compound & symmetry & method & result \\
\hline
TaRu3 & Pm-3m & PBEsol + spin-orbit coupling & superconducting gap 0.85 meV; gap spread 58 %; London penetration depth 33 nm; coherence length 81 nm; Sommerfeld coefficient with phonon enhancement 17 mJ/(K² mol of formula units); states of both spins at Fermi level 1.02 per eV per atom \\
ZrTaC2 & R-3m & DFT (r2SCAN) & superconducting gap 0.64 meV; gap spread 31 %; London penetration depth 40 nm; coherence length 170 nm; Sommerfeld coefficient with phonon enhancement 4.0 mJ/(K² mol of formula units); states of both spins at Fermi level 0.27 per eV per atom \\
Y2ZrN3 & P-3m1 & DFT (r2SCAN) & superconducting gap 0.14 meV; gap spread 45 %; London penetration depth 50 nm; coherence length 820 nm; Sommerfeld coefficient with phonon enhancement 3.6 mJ/(K² mol of formula units); states of both spins at Fermi level 0.18 per eV per atom \\
Zr5Ir3 & P63/mcm & DFT (r2SCAN) & superconducting gap 0.59 meV; gap spread 59 %; London penetration depth 96 nm; coherence length 53 nm; Sommerfeld coefficient with phonon enhancement 27 mJ/(K² mol of formula units); states of both spins at Fermi level 0.83 per eV per atom \\
LaOsSi3 & I4mm & DFT (r2SCAN) & superconducting gap 0.30 meV; gap spread 46 %; London penetration depth 59 nm; coherence length 250 nm; Sommerfeld coefficient with phonon enhancement 7.3 mJ/(K² mol of formula units); states of both spins at Fermi level 0.41 per eV per atom \\
In5Bi3 & I4/mcm & PBEsol + spin-orbit coupling & superconducting gap 0.63 meV; gap spread 9.5 %; London penetration depth 100 nm; coherence length 69 nm; Sommerfeld coefficient with phonon enhancement 18 mJ/(K² mol of formula units); states of both spins at Fermi level 0.46 per eV per atom \\
Ti6CN5 & C2/m & DFT (r2SCAN) & superconducting gap 0.52 meV; gap spread 57 %; London penetration depth 45 nm; coherence length 150 nm; Sommerfeld coefficient with phonon enhancement 15 mJ/(K² mol of formula units); states of both spins at Fermi level 0.34 per eV per atom \\
Zr2CN & R-3m & DFT (r2SCAN) & superconducting gap 0.36 meV; gap spread 31 %; London penetration depth 37 nm; coherence length 350 nm; Sommerfeld coefficient with phonon enhancement 3.5 mJ/(K² mol of formula units); states of both spins at Fermi level 0.25 per eV per atom \\
Y2HfN3 & Immm & DFT (r2SCAN) & superconducting gap 0.086 meV; London penetration depth 44 nm; coherence length 1600 nm; Sommerfeld coefficient with phonon enhancement 3.5 mJ/(K² mol of formula units); states of both spins at Fermi level 0.17 per eV per atom; plasma energy 5.3 eV \\
FeAl6 & Cmcm & DFT (r2SCAN) & superconducting gap 0.13 meV; London penetration depth 73 nm; coherence length 470 nm; Sommerfeld coefficient with phonon enhancement 8.4 mJ/(K² mol of formula units); states of both spins at Fermi level 0.35 per eV per atom; plasma energy 3.3 eV \\
Zr2CSb & P63/mmc & DFT (r2SCAN) & superconducting gap 0.38 meV; gap spread 41 %; London penetration depth 51 nm; coherence length 200 nm; Sommerfeld coefficient with phonon enhancement 7.3 mJ/(K² mol of formula units); states of both spins at Fermi level 0.49 per eV per atom \\
Y4ZrN5 & I4/m & DFT (r2SCAN) & superconducting gap 0.031 meV; London penetration depth 57 nm; coherence length 3900 nm; Sommerfeld coefficient with phonon enhancement 4.6 mJ/(K² mol of formula units); states of both spins at Fermi level 0.14 per eV per atom; plasma energy 4.0 eV \\
LiPdIn2 & Fm-3m & DFT (r2SCAN) & superconducting gap 0.024 meV; London penetration depth 33 nm; coherence length 7000 nm; Sommerfeld coefficient with phonon enhancement 3.4 mJ/(K² mol of formula units); states of both spins at Fermi level 0.26 per eV per atom; plasma energy 7.0 eV \\
Sc3Mg3PdPt2 & P-62m & PBEsol + spin-orbit coupling & superconducting gap 0.40 meV; gap spread 29 %; London penetration depth 93 nm; coherence length 72 nm; Sommerfeld coefficient with phonon enhancement 36 mJ/(K² mol of formula units); states of both spins at Fermi level 0.97 per eV per atom \\
Y2Ga3Si & Pmm2 & DFT (r2SCAN) & superconducting gap 0.14 meV; London penetration depth 59 nm; coherence length 650 nm; Sommerfeld coefficient with phonon enhancement 6.5 mJ/(K² mol of formula units); states of both spins at Fermi level 0.30 per eV per atom; plasma energy 4.1 eV \\